First-principles data

1. Nb3TeS3 (#176): r2SCAN+rVV10 bulk modulus B 73 GPa
2. Ca3YPt8 (#160): r²SCAN bulk modulus B 154 GPa